Task: estimate the HSEsol result for AgAl27Sn14Te14 in P1.
Answer: E_f -0.13 eV atom⁻¹

Task: estimate the r²SCAN with spin–orbit coupling result for monoclinic Bi4CaS7 in Cm, monoclinic (remark: The undoped crystal's own electrons and holes change the coefficient by 10 μV/K or more up to 10¹⁹ per cm³ at 900 K, and the second set's often at heavier doping and lower temperature too. Those values, of which some even have their sign reversed, hang on the gap, and on giving electrons and holes the same relaxation time. r2SCAN usually makes a gap too narrow. HSE06 gives these bands a gap of 1.00 eV).
Answer: thermoelectric power of the undoped crystal at 600 K with density-of-states scattering -458 μV/K and thermoelectric power of the undoped crystal at 900 K with density-of-states scattering -387 μV/K

Q: What does EAM (force field) give for tetragonal Al2CoMoNi2 in I4/mmm, tetragonal?
A: The cell volume per atom is 13.8 Å3/atom.

Task: estimate the r2SCAN result for orthorhombic BiCsO6U in Imma, orthorhombic.
Answer: number of electrons in occupied 6d states per U atom 1.7, barycentre of the filled part of the U 6d band referenced to the valence band edge E_v -3.13 eV, number of electrons in occupied 5f states per U atom 2.4, barycentre of the filled part of the U 5f band referenced to the valence band edge E_v -1.91 eV, number of electrons in occupied 2p states per O atom 4.7 and barycentre of the filled part of the O 2p band referenced to the valence band edge E_v -1.97 eV

Q: What does r2SCAN give for orthorhombic AuLaZn4 in Cmcm, orthorhombic?
A: The plasma frequency is 4.15 eV, the r.m.s. Fermi speed is 4.79 ×10⁵ m/s, the interconnect figure of merit ρλ is 15.1 ×10⁻¹⁶ Ω m², the lowest plasma frequency ω_p is 3.71 eV, the maximum plasma frequency is 4.79 eV and the ρλ along the most favorable axis is 11.8 ×10⁻¹⁶ Ω m².

Q: What does r²SCAN+rVV10 give for orthorhombic BiCa2MgSb in Cmc2_1, orthorhombic?
A: The mean force-constant self-term for Ca is 58 N/m, the mean force-constant self-term for Mg is 75 N/m, the mean force-constant self-term for Bi is 80 N/m and the mean force-constant self-term for Sb is 89 N/m.

Task: estimate the optB86b-vdW result for tetragonal GeLi2PbS4 in I-42m, tetragonal.
Answer: net spin moment 0.00 Bohr magnetons per atom

Task: estimate the M06-SX result for hexagonal Ag6InSb in P-6m2, hexagonal.
Answer: mean density of states in a window of roughly ±0.2 eV centred on E_F 0.178 states/eV per atom

Q: What does r2SCAN give for tetragonal Hf2NiRuSb2 in I-42d, tetragonal?
A: The convex hull distance ΔE_hull is 0.0 meV/atom, the cohesion energy is 5.56 eV atom⁻¹, the theoretical density is 10.7 g/cm3 and the E_form (SOC) is -0.762 eV atom⁻¹.

Task: estimate the r²SCAN+rVV10 result for C13H13Br3O3 in P-1.
Answer: number of electrons in occupied 2p states per C atom 2.7, barycentre of the filled part of the C 2p band referenced to the valence band edge E_v -4.82 eV, number of electrons in occupied 1s states per H atom 0.7, barycentre of the filled part of the H 1s band referenced to the valence band edge E_v -5.16 eV, number of electrons in occupied 2p states per O atom 4.5 and barycentre of the filled part of the O 2p band referenced to the valence band edge E_v -3.82 eV

Q: What does r²SCAN+rVV10 give for Ni(111) grown on Cs2PbCl6(111) (remark: this method failed a lab check: work of separation)?
A: The work of separation per unit area is 1.66 J/m².

Task: estimate the r²SCAN+rVV10 result for monoclinic NbS3 in P2_1/c, monoclinic.
Answer: calculated E_gap 0.47 eV
In the lab, NbS3 (type II, P21/m) shows a band gap of 0.38 eV (Peierls (CDW) gap 2Δ, below the Peierls transition, resistivity).

Task: estimate the r²SCAN, harmonic result for AuIn2 in Fm-3m.
Answer: highest phonon frequency calculated with r2SCAN 148 cm⁻¹, lowest r2SCAN phonon frequency at zone-boundary points q = G/2 (negative if imaginary) 30 cm⁻¹, ratio of upper to lower edge energy of the lowest-energy phonon gap with the r2SCAN meta-GGA (taken as 1 if gapless) 1, single-axis r.m.s. atomic displacement √⟨u²⟩ of Au at T = 0 K (r2SCAN meta-GGA) 0.03715 Å, mean vibration frequency of gold atoms with the r²SCAN meta-GGA 81 cm⁻¹ and Au-sublattice mean force constant at the r2SCAN level 93 N/m

Task: estimate the r2SCAN result for Zr2RuB6 in Pbam.
Answer: plasma frequency 3.18 eV, r.m.s. Fermi speed 4.26 ×10⁵ m/s, interconnect figure of merit ρλ 21.8 ×10⁻¹⁶ Ω m², lowest plasma frequency ω_p 3.08 eV, maximum plasma frequency 3.34 eV and ρλ along the most favorable axis 19.7 ×10⁻¹⁶ Ω m²

Task: estimate the PBEsol with spin–orbit coupling result for AuSn in Pnma.
Answer: median phonon energy weighted by contribution to the resistivity at 77 K 6.5 meV

Q: What does r²SCAN+U give for monoclinic MnNbO4(001) in C2/m, monoclinic (top layer O, then O and MnO)?
A: The site-projected magnetic moment of the outermost Mn atoms is 3.33 μB.

Task: estimate the r2SCAN result for orthorhombic Cu3La4Zn in Pmm2, orthorhombic.
Answer: E_f -0.19 eV atom⁻¹

Task: estimate the r²SCAN+rVV10 result for P-3m1 HfS2(0001) on Pnma CuSbS2(001), fit 2.
Answer: work of separation per unit area 0.276 J/m², minimum interfacial distance 3.24 Å and interface dipole Δ 0.874 eV

Q: What does r²SCAN+rVV10 give for wurtzite HgSe in P63mc?
A: The bulk modulus B is 53 GPa.
Measurements on HgSe (zincblende, F-43m) find a bulk modulus of 51.7 GPa.

Q: What does r2SCAN give for matlockite (ClFPb)?
A: The B/G is 2.59, the longitudinal sound velocity v_L is 3.41 km/s, the v_t is 1.72 km/s, the average sound velocity is 1.93 km/s, the Debye temperature (Θ_D) is 210 K and the minimal lattice thermal conductivity (k_min) is 0.51 W/(m K).

Q: What does r²SCAN+rVV10 give for tetragonal Al3CoIrRh(110) in P4mm, tetragonal (4.2 Å thin film) (remark: doubtful)?
A: The mean density of states in a window of roughly ±0.2 eV centred on E_F is 0.531 states/eV per atom.

Q: What does r²SCAN+rVV10 with HSE06 band edges give for an Yb(110) contact on ZnGeP2(110) (remark: this method failed a lab check: a barrier's change between two metals on one substrate)?
A: The electron barrier height is 0.76 eV and the hole barrier height is 1.11 eV.

Q: What does r2SCAN give for monoclinic Ba3P14 in P2_1/c, monoclinic?
A: The elastic stiffness C11 is 47.6 GPa, the elastic stiffness C12 is 18.8 GPa, the elastic stiffness C13 is 16.1 GPa, the elastic stiffness C22 is 41.9 GPa, the elastic stiffness C23 is 12.8 GPa and the elastic stiffness C33 is 29.6 GPa.

Q: What does r2SCAN give for orthorhombic Al4MgPt in Cmcm, orthorhombic?
A: The perceptual lightness L* is 87, the redness (a*) is -2, the yellowness (b*) is 1 and the C* (CIELAB color) is 2.

Q: What does HSE06, of the electrons alone, at long wavelengths give for triclinic Hf2N2O in P1, triclinic?
A: The refractive index anisotropy (Δn) is 0.042 and the refraction index is 2.449.

Task: estimate the r²SCAN+rVV10 result for V5Si3(100) grown on BaZrN2(001) (remark: this method failed a lab check: work of separation).
Answer: work of separation per unit area 1.85 J/m²

Task: estimate the HSE06 result for monoclinic PaRb3Sr2Te6 in C2/m, monoclinic.
Answer: calculated smallest direct gap 2.37 eV, calculated band gap including spin-orbit coupling 2.06 eV and calculated lowest direct energy gap with spin–orbit effects 2.13 eV

Task: estimate the r2SCAN result for hexagonal Ge2RhSc3Zn3 in P-62m, hexagonal.
Answer: perceptual lightness L* 72, redness (a*) 8, yellowness (b*) -7 and C* (CIELAB color) 11

Q: What does AMSET (on r²SCAN's bands) give for tetragonal Ba2FInO3 in P4/nmm, tetragonal?
A: The electron mobility (μ_e) in the PD is 29.8 cm2/V·s and the hole mobility in the photodiode is 10.2 cm2/V·s.

Task: estimate the r²SCAN+rVV10 shifted to the HSE06 gap result for CrSeBr in Pmmn.
Answer: calculated blueshift of the absorption onset from the bandgap 0.01 eV, photon energy at which the direct absorption coefficient reaches 10 μm⁻¹ 1.24 eV and ideal solar cell efficiency for a 0.5 μm thick absorber with direct absorption only 31.6 %

Task: estimate the r2SCAN result for a neutral Pt monovacancy (VPt) in tetragonal AsCaPt in I4_1md, tetragonal (4a site (0, 0, 0.53), Pt-rich conditions).
Answer: formation energy without structural relaxation 1.31 eV and total moment difference (final − initial) 0.0 μB

Task: estimate the r2SCAN result for orthorhombic AgCu5 in Pmmm, orthorhombic.
Answer: rigidity modulus 46.4 GPa, modulus of elasticity 126 GPa, Poisson's ratio σ 0.36, theoretical density 9.44 g/cm3, bulk modulus under hydrostatic loading 146 GPa and A^U 2.9